With Stillinger-Weber (force field), we obtain for Hg2Zn2Se3Te (Pm) a cell volume V (8 atoms) of 214.1 Å³.
With r²SCAN, we obtain for LaFe3Al2 (P6/mmm) a cell volume V (Z = 1) of 100.7 Å³ and a volume per atom of 16.79 Å³.
With GGA-PBEsol, we obtain for Sc2PtCdZn2 (Amm2) a cell volume V (Z = 4) of 415.1 Å³.
Calculations on CrNi2Rh (P4/mmm) with PET-OMat-S (machine-learned potential) yield a cell volume V of 47.93 Å³ and a number of formula units Z of 1.
With rev-vdW-DF2, we obtain for ScB5As6 (Amm2) a cell volume V (Z = 2) of 386.2 Å³.
With MACE-MPA-0 (machine-learned potential), we obtain for GaAl2As3 (P3m1) a cell volume V (Z = 1) of 140.8 Å³.
Calculations on Na5HCl4 (R-3m) with r²SCAN yield a cell volume V (hexagonal axes) of 614.8 Å³ and a number of atoms in the cell of 30.
With r²SCAN, we obtain for Ti3MnFe2 (P4/mmm) a cell volume V (Z = 1) of 78.21 Å³.
Calculations on Ca3PbSe4 (P4/mmm) with r²SCAN yield a cell volume V of 217.8 Å³ and a number of formula units Z of 1.
Calculations on B2 LuIr (Pm-3m) with GGA-PBE yield a cell volume V of 37.92 Å³ and a number of atoms in the cell of 2.
With r2SCAN+U, we obtain for Ni(BF4)F2 (R-3m) a cell volume V (hexagonal axes, Z = 6) of 496.3 Å³.
With GGA-PBEsol, we obtain for Cu4In2Sn (R-3m) a cell volume V (hexagonal axes) of 357.1 Å³ and a number of atoms in the cell of 21.
With vdW-DF-cx, we obtain for Hf2TiSiC4 (P3m1) a cell volume V of 110.5 Å³ and a number of formula units Z of 1.
Calculations on Si4C3Ge (R3m) with rev-vdW-DF2 yield a cell volume V (hexagonal axes, 24 atoms) of 318.3 Å³.
Calculations on Be4TeO7 (F-43m) with PET-OMat-S (machine-learned potential) yield a cell volume V (Z = 4) of 449.7 Å³ and a volume per atom of 9.368 Å³.
With r²SCAN, we obtain for YGa (Cmcm) a cell volume V of 191.1 Å³ and a number of formula units Z of 4.
With MACE-MPA-0 (machine-learned potential), we obtain for V4Rh4Co (I4/mmm) a cell volume V (18 atoms) of 242.0 Å³.
Calculations on TaNbWMo (P4mm) with HSE yield a cell volume V (4 atoms) of 66.28 Å³.
Calculations on InAl3TeSe3 (Cm) with r2SCAN+D3(BJ) yield a cell volume V (16 atoms) of 443.2 Å³ and a volume per atom of 27.70 Å³.
Calculations on CSn3O8 (R3m) with GGA-PBEsol yield a cell volume V (hexagonal axes) of 813.6 Å³ and a number of formula units Z of 3.
With r2SCAN+rVV10, we obtain for Cd2Zn5Fe2S10 (Pma2) a cell volume V (Z = 2) of 789.3 Å³ and a volume per atom of 20.77 Å³.
With HSE, we obtain for Zn2ScPd2 (C2/m) a cell volume V (10 atoms) of 160.8 Å³ and a volume per atom of 16.08 Å³.
With HSE12s+SOC, we obtain for TaCuZn2 (Cmmm) a cell volume V (8 atoms) of 117.0 Å³.
Calculations on Ba2TiTaO6 (P4/mmm) with GGA-PBE yield a cell volume V (Z = 1) of 135.7 Å³.
With CHGNet 0.3.0 (machine-learned potential), we obtain for B20 CoSi a cell volume V (8 atoms) of 87.13 Å³.
With GGA-PBEsol, we obtain for LaTiO2S (P4/mmm) a cell volume V of 73.84 Å³, a number of formula units Z of 1 and a volume per atom of 14.77 Å³.
With RPBE, we obtain for Cu2SnAg (P-6m2) a cell volume V of 76.71 Å³ and a number of atoms in the cell of 4.
With r2SCAN+U, we obtain for CrSn(PO4)2 (P21/m) a cell volume V of 296.4 Å³ and a number of atoms in the cell of 24.
With SevenNet-0+D3(BJ) (machine-learned potential), we obtain for Cd2HgBe2S5 (R3m) a cell volume V (hexagonal axes, 30 atoms) of 619.0 Å³.
Calculations on SrRhP (Pnma) with r2SCAN+rVV10 yield a cell volume V (12 atoms) of 267.1 Å³.
With r2SCAN+D3(BJ), we obtain for WSe2 (P21/m) a cell volume V (Z = 2) of 129.5 Å³.
With DFT-LDA, we obtain for SnPbGe2Se4 (Pm) a cell volume V (8 atoms) of 192.5 Å³.